Simulation summary

Q: What does r²SCAN give for Sc2AgSi2 (P4/mbm)?
A: The net spin moment is 0.00 μ_B/atom.

Q: What does PBE+D3 give for C40 niobium disilicide?
A: The net spin moment is 0.00 μ_B/atom.

Task: estimate the optB86b-vdW result for YC (C2/m).
Answer: net spin moment 0.00 μ_B/atom

Q: What does r2SCAN+U give for Cl<sub>6</sub>LiSnV (P-31c)?
A: The net spin moment is 0.00 μ_B/atom.

Q: What does rev-vdW-DF2 give for ruthenium dibromide (RuBr<sub>2</sub>) (P-3m1)?
A: The net spin moment is 0.00 μ_B/atom.

Q: What does r²SCAN give for RhPdPt14 (Amm2)?
A: The net spin moment is 0.40 μ_B/atom.

Q: What does r²SCAN give for Pd<sub>9</sub>Pt<sub>2</sub>Zn (P4/mmm)?
A: The net spin moment is 0.24 μ_B/atom.

Q: What does r²SCAN give for Ba<sub>3</sub>P<sub>4</sub>Sc<sub>2</sub> (C2/c)?
A: The net spin moment is 0.00 μ_B/atom.

Task: estimate the r2SCAN+rVV10 result for AsBa<sub>6</sub>S<sub>4</sub> (Cmcm).
Answer: net spin moment 0.09 μ_B/atom